Computed values

1. orthorhombic Ga$_2$AlNP$_2$ [#44]: GGA-PBEsol cell volume V (Z = 2) 199.1 Å³, volume per atom 16.59 Å³
2. trigonal Lu$_3$Cu$_3$SeS$_5$ [#157]: HSE06 hybrid DFT volume of the unit cell 244.7 Å³, number of formula units Z 1, volume per atom 20.40 Å³
3. GeWO3 [C2/m]: r²SCAN+rVV10 unit cell volume 269.6 Å³, number of atoms in the cell 20
4. tetragonal YNb$_2$Al$_4$ [#139]: r2SCAN meta-GGA volume of the unit cell (14 atoms) 259.4 Å³